Calculated properties

| formula | space group | method | remark | result |
|---|---|---|---|---|
| francisite (BiCu3O2(SeO3)2Cl) | - | r2SCAN+U+rVV10 | - | total magnetization 3.0 μB per formula unit |
| Mg2WMo5Se8 | P1 | r²SCAN | - | total magnetic moment 0.00 μB per formula unit |
| Ti2TaGe2 | P4/mbm | r²SCAN | - | total magnetic moment 0.00 μB per formula unit |
| Ta2Fe3Al | P4/mmm | r²SCAN | another spin order may be lower | total spin moment per formula unit 1.06 μB |
| Ni8CuAu3 | P-6m2 | r²SCAN | doubtful; another spin order may be lower | magnetic moment 4.78 μB per formula unit |
| Ti5Au7 | C2/m | TM | another spin order may be lower | magnetic moment 4.10 μB/formula unit |
| Al2WN4 | P6_3/mmc | r²SCAN | - | net magnetic moment 0.00 μB per formula unit |
| Bi2Sb2Te3 | R-3m | r2SCAN+D4 | - | total spin moment per formula unit 0.00 μB |